First-principles data

Q: What does MS2 give for CaNiZnSi2 in I-4m2 (remark: doubtful: it includes the strain energy of another functional's geometry)?
A: The E_f is -0.3 eV atom⁻¹.

Task: estimate the r²SCAN result for AlPt₃Sc₂ in R-3m, No. 166.
Answer: E_f -1.2 eV atom⁻¹